DFT results

DFT-PBEsol gives the Pd-Cu-Au compound Pd3Cu3Au2 (space group Cmmm) a volume of the conventional unit cell (Z = 2) of 224.6 Å³.
DFT-r2SCAN predicts that Pd7AgSe2 (space group I4/mmm) has a volume of the conventional unit cell of 334.4 Å³ and a number of formula units Z of 2.
DFT-r2SCAN predicts that D019 Ir3W has a volume of the conventional unit cell of 115.4 Å³ and a number of formula units Z of 2.
DFT-r2SCAN predicts that the Mg-Ag-Au-Zn compound Mg2AgAu3Zn10 (space group Cm) has a volume of the conventional unit cell of 510.9 Å³ and a number of formula units Z of 2.